DFT results

RhMnCaGe2 (I-4m2); DFT (r2SCAN); 4p-projected electron count per Ge site in the occupied bands 3.3; E_F-referenced center of mass of the occupied Ge 4p partial DOS -3.12 eV
CuNiHf4P2 (Pm); DFT (r2SCAN); Fermi-level density of states 0.62 per eV per atom
Ag5MgSb (P4/mmm), Sb-121 Mossbauer data; DFT (r2SCAN); isomeric shift of Sb referred to InSb -1.20 mm/s; Sb quadrupole coupling constant -3.37 mm/s; zz component of the Sb electric-field-gradient tensor in its principal axis system 7.69 ×10²¹ V/m²; asymmetry parameter η of the Sb EFG tensor 0.00
CsC8 (cesium graphite) (P6/mmm); DFT (r2SCAN); CIELAB lightness 63; a* (CIELAB colour) 19; CIELAB b* 63; chroma C* 66
Re2Cs3SF10 (I4/mmm); DFT (r2SCAN); average Bader volume of Cs 35.8 Å^3; average Bader volume of Re 11.4 Å^3; average Bader volume of S 29.0 Å^3; average Bader volume of F 16.2 Å^3
NaKTe (Pnma), Sb_{Te} defect; hybrid DFT (HSE06); transition level ε(+/3+) measured from the VBM 0.17 eV; transition level ε(+/3+) measured down from the CBM 2.72 eV; transition level ε(0/+) measured from the VBM 0.34 eV; transition level ε(0/+) measured down from the CBM 2.55 eV; transition level ε(−/0) measured from the VBM 1.44 eV; transition level ε(−/0) measured down from the CBM 1.46 eV
Li5Cu4V3S12 (P222); hybrid DFT (HSE06); formation enthalpy -1.0 eV/atom
ThPtP (P-6m2); the RPA on the volume (on r2SCAN's orbitals); equilibrium volume V_0 within the random phase approximation (RPA) 20.17 Å³ per atom